At the r2SCAN+rVV10 level, CaSr$_{8}$P$_{6}$ (R$\bar{3}$) shows a B/G of 2.12, a longitudinal wave velocity of 4.41 km/s, a speed of sound (transverse waves) of 2.37 km/s, an average elastic wave velocity v$_{m}$ of 2.65 km/s, a Debye temperature (Θ$_{D}$) of 255 K and a minimum phonon thermal conductivity of 0.53 W/mK.
According to r2SCAN, CaMgAsO$_{4}$F (C2/c) has a m*$_{DOS}$ (electrons) of 0.50 m₀, a conduction band effective density of states N$_{c}$ at 300 K of 8.8e+18 cm⁻³, an energy difference between the first and second conduction bands of 1.47 eV, an effective mass of holes of 6.2 m₀, a m$_{h}$* (DOS) of 6.1 m₀ and a N$_{v}$ at 300 K of 3.8e+20 cm⁻³.
According to r2SCAN + spin-orbit coupling, PdO$_{2}$ (Pnnm) (remark: The undoped crystal's own electrons and holes change the coefficient by 10 μV/K or more up to 10²⁰ per cm³ at 600 K and up to 10²¹ at 900 K, and the second set's often at heavier doping and lower temperature too. Those values, of which some even have their sign reversed, hang on the gap, and on giving electrons and holes the same relaxation time. r2SCAN usually makes a gap too narrow. HSE06 gives these bands a gap of 1.41 eV) has a ratio of a-axis electrical conductivity to relaxation time at 300 K without doping of 0.00081 ×10¹⁸ per Ω m s, a ratio of a-axis electrical conductivity to relaxation time at 600 K without doping of 0.20 ×10¹⁸ per Ω m s, a ratio of a-axis electrical conductivity to relaxation time at 900 K without doping of 1.9 ×10¹⁸ per Ω m s, a conductivity-to-relaxation-time ratio (undoped, b direction, 300 K) of 0.0020 ×10¹⁸ per Ω m s, a conductivity-to-relaxation-time ratio (undoped, b direction, 600 K) of 0.42 ×10¹⁸ per Ω m s and a conductivity-to-relaxation-time ratio (undoped, b direction, 900 K) of 3.4 ×10¹⁸ per Ω m s.
According to r2SCAN, RhTaB$_{3}$ (Cmcm) has a Fermi-level density of states g(E$_{F}$) in the presence of SOC of 0.21 per eV per atom and an E$_{coh}$ with spin-orbit coupling of 6.87 eV per atom.
According to r2SCAN, Ni$_{3}$LiGe (Cmcm) has an average QTAIM charge of Li of 0.83 e, an average QTAIM charge of Ni of -0.23 e and an average QTAIM charge of Ge of -0.15 e.
At the r2SCAN level, In$_{4}$TiHf$_{5}$ (P4/mmm) shows an ε″ (interband, 0.5 eV) of 72, an ε″ (interband, 0.75 eV) of 30, an ε″ (interband, 1 eV) of 20, an ε″ (interband, 1.25 eV) of 22, an ε″ (interband, 1.5 eV) of 23 and an ε″ (interband, 2 eV) of 17.
At the HSE06 level, the point defect Va$_{Ca}$ in Sc$_{2}$CaS$_{4}$ (Pnma) shows a transition level ε(0/2-) measured from the VBM of 0.53 eV and a transition level ε(0/2-) measured down from the CBM of 1.74 eV.
At the PBEsol+D3(BJ) level, BiPbCaBa (Pmmm) (remark: doubtful: it includes the strain energy of another functional's geometry) shows a ΔH$_{f}$ of -0.67 eV per atom.
According to HSE06, Zr$_{Al}$–Hf$_{Al}$ in AlN (remark: shallow levels aren't counted) has a maximum stable charge of 2 e and a minimum stable charge of -1 e.
At the HISS level, GaInSe$_{2}$ (P4/mmm) shows a calculated band gap E$_{g}$ of 0.00 eV.
At the r2SCAN level, AlMn$_{3}$Hf$_{2}$ (R$\bar{3}$m) shows a stiffness matrix element C$_{11}$ of 216 GPa, a stiffness matrix element C$_{12}$ of 31.6 GPa, a stiffness matrix element C$_{13}$ of 35.5 GPa, a stiffness matrix element C$_{33}$ of 235 GPa, a stiffness matrix element C$_{44}$ of 82.7 GPa and a stiffness matrix element C$_{14}$ of 6.9 GPa.
At the r2SCAN+rVV10 level, Rb2YP2S7 (C2) shows an average QTAIM atomic volume of Rb of 28.1 Å^3, an average QTAIM atomic volume of Y of 14.9 Å^3, an average QTAIM atomic volume of P of 10.1 Å^3 and an average QTAIM atomic volume of S of 30.7 Å^3.
At the r2SCAN level, TiErSi(101) (P4/nmm) (terminated by a half layer of Si over Ti) shows a surface energy γ of 1.83 J m⁻².
At the r2SCAN level, CuZrSi$_{2}$ (I4/mmm) shows an average QTAIM charge of Zr of 1.50 e, an average QTAIM charge of Cu of -0.29 e and an average QTAIM charge of Si of -0.60 e.
At the r2SCAN level, PtSr$_{2}$BaO$_{6}$ (P2$_{1}$/c) shows a main component V$_{zz}$ of the EFG tensor at Ba of -12.7 ×10²¹ V/m², a η$_{Q}$(Ba) of 0.40, an absolute value of the nuclear quadrupole coupling constant of barium of 72.6 MHz, a highest NQR transition frequency for Ba of 37.2 MHz, a main component V$_{zz}$ of the EFG tensor at Sr of -6.00 ×10²¹ V/m² and a η$_{Q}$(Sr) of 0.98.
At the r2SCAN level, Pd$_{2}$GdO$_{4}$ (I4$_{1}$/a) shows a modulus of elasticity in shear of 60.9 GPa, an E of 163 GPa, a ν of 0.34, a mass per unit volume of 8.53 g/cc, a bulk modulus (K) of 169 GPa and a universal anisotropy factor A$_{U}$ of 1.0.